{"formula": "F12 Mo1 Rb2 V3", "sg": "R-3m", "xc": "r²SCAN+U", "E_hull [meV/atom]": 12, "N(EF) [per eV per atom]": 0.12, "γ_band [mJ/(mol K²)]": 4.9, "mass per unit volume [g/cm^3]": 3.67}